DFT results

According to r2SCAN, Tc$_{2}$Os$_{7}$C [P6$_{3}$/mmc] has a unit-cell volume (Z = 2) of 264.4 Å³. According to LAK, AgGaAl$_{5}$ [P4/mmm] has a unit cell volume (7 atoms) of 126.2 Å³. According to MACE-MPA-0 (machine-learned potential), BaCa$_{2}$SiO$_{5}$ [P-42m] has a cell volume (9 atoms) of 142.0 Å³. According to r²SCAN+U, Mn$_{7}$O$_{6}$F$_{2}$ [Cm] has a cell volume V of 436.2 Å³ and a number of formula units Z of 2. At the r2SCAN level, Ti$_{3}$InC$_{2}$ MAX phase shows a unit cell volume of 160.7 Å³ and a number of formula units Z of 2. At the r2SCAN level, In$_{3}$AlSb$_{2}$As$_{2}$ [R3m] shows a volume of the unit cell (hexagonal axes) of 726.2 Å³ and a number of atoms in the cell of 24. At the r²SCAN+D3(BJ)-ATM level, Cd$_{2}$Zn$_{3}$Te$_{2}$O$_{3}$ [P1] shows a volume of the conventional unit cell of 185.2 Å³, a number of formula units Z of 1 and a volume per atom of 18.52 Å³. According to PBEsol, Ti$_{3}$Ag [Pm-3m] has a volume of the conventional unit cell (4 atoms) of 65.68 Å³ and a volume per atom of 16.42 Å³. At the SCAN level, Pb$_{4}$V$_{2}$O$_{4}$(Se$_{2}$O$_{5}$)(SeO$_{3}$)$_{4}$ [Fdd2] shows a unit-cell volume (264 atoms) of 3984 Å³. At the MACE-MPA-0 (machine-learned potential) level, Mn$_{7}$Sn [I4/mmm] (remark: not the ground state) shows a unit cell volume of 199.0 Å³ and a number of formula units Z of 2. According to SevenNet-l3i5 (machine-learned potential), SrAg$_{5}$Ga [I-4m2] has a unit-cell volume (14 atoms) of 288.9 Å³ and a volume per atom of 20.63 Å³. According to r2SCAN, TlVO$_{3}$ [Pm-3m] has a unit cell volume of 57.20 Å³ and a number of atoms in the cell of 5. At the PBEsol level, Sn$_{2}$ZrTiO$_{6}$ [Pmm2] shows a conventional cell volume (10 atoms) of 135.2 Å³. At the PET-OMAD-S (machine-learned potential) level, La3Si2N3O4 [I-4m2] shows a unit cell volume of 284.5 Å³ and a number of formula units Z of 2. According to MACE-MPA-0 (machine-learned potential), YAgSe$_{2}$ [P3m1] has a unit-cell volume (4 atoms) of 108.3 Å³ and a volume per atom of 27.07 Å³. According to PBEsol, Mn$_{2}$S$_{3}$ [R-3c] has a cell volume V (hexagonal axes) of 434.3 Å³ and a number of formula units Z of 6. According to HISS, Ag$_{3}$Cu$_{5}$ [Cmmm] has a cell volume V (16 atoms) of 227.4 Å³ and a volume per atom of 14.21 Å³. At the MEAM (force field) level, TiNi$_{5}$ [C2/m] shows a unit cell volume (12 atoms) of 139.7 Å³ and a volume per atom of 11.64 Å³. According to PBEsol, ordered YP$_{0.25}$Sb$_{0.75}$ [Cmmm] has a unit-cell volume of 430.1 Å³, a number of atoms in the cell of 16 and a volume per atom of 26.88 Å³. According to r2SCAN, Th$_{4}$CS$_{3}$ [Cmmm] has a cell volume V (Z = 2) of 361.0 Å³ and a volume per atom of 22.56 Å³. At the PET-OMAD-S (machine-learned potential) level, Sn$_{2}$BiSbSe$_{5}$ [Cmc2$_{1}$] shows a unit-cell volume of 1010 Å³ and a number of formula units Z of 4. According to r²SCAN+SOC, Ba$_{4}$La$_{4}$SbAs$_{3}$ [Amm2] has a unit-cell volume of 838.0 Å³, a number of formula units Z of 2 and a volume per atom of 34.91 Å³. At the PBEsol level, W$_{7}$Re [C2/m] shows a unit cell volume (Z = 2) of 248.8 Å³. According to LAK, In$_{4}$NP$_{2}$As [P-4m2] has a unit cell volume (8 atoms) of 195.3 Å³.